| Formula | Theory | Remark | Density [g/cm³] |
|---|---|---|---|
| amorphous Ag24Sb13Si10Se53 | r²SCAN+rVV10 | a learned potential made the glass | 5.58 |